Calculated properties

Within GGA-PBEsol, Cs3K2RbSb2 in #156 is found to have a cell volume of 383.1 Å³, a number of formula units Z of 1 and a volume per atom of 47.88 Å³.